{"compound": "Ba2TiSi2O8", "space_group": "P4bm", "method": "r²SCAN", "remark": "signs depend on the cell's orientation", "r51^ion [pm/V]": 3.43, "r13^ion [pm/V]": 1.58, "r33^ion [pm/V]": -0.12}
{"compound": "GaIn4AgSe8", "space_group": "#111", "method": "r2SCAN and r2SCAN+rVV10", "remark": "signs depend on the cell's orientation", "r41^ion [pm/V]": 1.63, "r63^ion [pm/V]": 0.80}
{"compound": "Ti3ZnLa2O10", "space_group": "#119", "method": "r²SCAN", "remark": "signs depend on the cell's orientation", "r13^ion [pm/V]": -1.23, "r51^ion [pm/V]": 0.89}
{"compound": "AlAg2BO4", "space_group": "#82", "method": "r²SCAN", "remark": "signs depend on the cell's orientation", "r63^ion [pm/V]": 2.06, "r41^ion [pm/V]": 0.99, "r51^ion [pm/V]": -0.14, "r13^ion [pm/V]": 0.31}
{"compound": "CrO3", "space_group": "#40", "method": "r2SCAN and r2SCAN+rVV10", "remark": "signs depend on the cell's orientation", "r51^ion [pm/V]": -1.00, "r13^ion [pm/V]": 0.53, "r42^ion [pm/V]": 1.04, "r33^ion [pm/V]": 0.25, "r23^ion [pm/V]": 0.19}
{"compound": "sulvanite-type VCu3Te4", "space_group": "#215", "method": "r2SCAN and r2SCAN+rVV10", "remark": "signs depend on the cell's orientation", "r41^ion [pm/V]": -0.57}
{"compound": "MgCaSrAs2", "space_group": "#36", "method": "r2SCAN and r2SCAN+rVV10", "remark": "signs depend on the cell's orientation", "r23^ion [pm/V]": -1.56, "r42^ion [pm/V]": -0.56, "r33^ion [pm/V]": 0.48, "r51^ion [pm/V]": 0.10, "r13^ion [pm/V]": -1.13}
{"compound": "SrGeSe2", "space_group": "#26", "method": "r2SCAN and r2SCAN+rVV10", "remark": "signs depend on the cell's orientation", "r51^ion [pm/V]": 2.18, "r33^ion [pm/V]": 2.51, "r13^ion [pm/V]": 0.21, "r42^ion [pm/V]": 0.38, "r23^ion [pm/V]": -0.55}
{"compound": "AlGaMgO4", "space_group": "#91", "method": "r²SCAN", "remark": "signs depend on the cell's orientation", "r41^ion [pm/V]": 0.00}
{"compound": "Ca2CdP2", "space_group": "Cmc21", "method": "r²SCAN", "remark": "signs depend on the cell's orientation", "r33^ion [pm/V]": 0.77, "r23^ion [pm/V]": 0.38, "r51^ion [pm/V]": -0.35, "r13^ion [pm/V]": 0.74, "r42^ion [pm/V]": -0.42}